Computed values

* Bi2O2(TeO3) (Aem2), Cl on O's site, site 4c at 0.21 0.25 0.35, in the growth that favours it most: r2SCAN+rVV10 with HSE06 band edges formation energy ΔEf with the Fermi level at the center of the bandgap 0.54 eV